Calculations on BaCaAu2Ge2 (space group P-3m1, no. 164) with r²SCAN yield a magnetic moment of 0.00 μB/formula unit.